Simulation summary

Crystal, Space group, Case, Functional, Remark, Result
S3 Ta1, "P2₁/m, no. 11", free carriers (electrons), r²SCAN with spin–orbit coupling, "The undoped crystal's own electrons and holes change the coefficient by 10 μV/K or more up to 10¹⁹ per cm³ at 300 K, up to 10²⁰ at 600 K and up to 10²⁰ at 900 K, and the second set's often at heavier doping and lower temperature too. Those values hang on the gap, and on giving electrons and holes the same relaxation time. r2SCAN usually makes a gap too narrow. HSE06 gives these bands a gap of 0.49 eV", maximum S²σ/τ at 300 K 4.6 ×10¹⁰ W/(m K² s); maximum S²σ/τ at 600 K 10 ×10¹⁰ W/(m K² s); maximum S²σ/τ at 900 K 11 ×10¹⁰ W/(m K² s)
O5 V2, "P2₁/c, no. 14", free carriers (electrons), r²SCAN with spin–orbit coupling, -, maximum S²σ/τ at 300 K 13 ×10¹⁰ W/(m K² s); maximum S²σ/τ at 600 K 37 ×10¹⁰ W/(m K² s); maximum S²σ/τ at 900 K 56 ×10¹⁰ W/(m K² s)
B2 Mg1 O6 Sr2, "C2/m, no. 12", free carriers (electrons), HSE06 with spin–orbit coupling, -, maximum S²σ/τ at 300 K 3.2 ×10¹⁰ W/(m K² s); maximum S²σ/τ at 600 K 11 ×10¹⁰ W/(m K² s); maximum S²σ/τ at 900 K 24 ×10¹⁰ W/(m K² s)
Al1 In3 Sb4, "P4̄3m, no. 215", free carriers (electrons), HSE06 with spin–orbit coupling, -, highest power factor normalised by the relaxation time at 300 K with a Seebeck coefficient of magnitude no less than 100 microvolts per K 0.76 ×10¹⁰ W/(m K² s)